Computed values

K2PdPt2Te4 (space group Fmmm) by r2SCAN+rVV10+SOC → volume per atom 30.0 A^3/atom
K2LiIrCl6 (space group I4/m), cell parameters taken from Rb2LiIrCl6 by HSE (remark: without LO-TO splitting) → maximum zone-center phonon frequency (no LO-TO splitting) 327 cm⁻¹
Ni3C (space group P6322) by r²SCAN → reflectance at 450 nm 45 %, reflectance at 550 nm 43 %, reflectance at 633 nm 46 %, reflectance at 650 nm 48 %
TiPt2Zn (space group I4/mmm) by r²SCAN → imaginary part of the interband dielectric function at 0.5 eV 55, imaginary part of the interband dielectric function at 0.75 eV 42, imaginary part of the interband dielectric function at 1 eV 33, imaginary part of the interband dielectric function at 1.25 eV 26, imaginary part of the interband dielectric function at 1.5 eV 21, imaginary part of the interband dielectric function at 2 eV 29
RbTi3N4 (space group R-3m) by GGA-PBEsol → total magnetic moment per atom 0.00 μB per atom
amorphous Si63C23H14 at 2.222 g/cm³ by r2SCAN+rVV10 (remark: a learned potential made the glass) → E-modulus 119.260 GPa, mean bond length 2.132 Å, ΔE_f 0.225 eV/atom, pressure (p) -3.709 GPa
Cu4Al (space group P-3m1) by GGA-PBEsol → formation energy from the elements -0.02 eV/atom
Li3Co2H9 (space group P63/mmc) by r2SCAN shifted to the HSE06 gap → direct optical absorption onset E_onset at 1 μm⁻¹ 3.55 eV, calculated onset–gap separation (E_onset − E_gap) 0.16 eV, direct optical absorption onset E_onset at 10 μm⁻¹ 3.67 eV, direct-transition absorption coefficient α(589 nm) 0.00 per μm, ideal PCE at 0.5 μm absorber thickness (direct transitions only) 1.1 %